Simulation summary

Hf2As3Se (P4mm) by r²SCAN+rVV10 → unit cell volume 113.6 Å³, number of formula units Z 1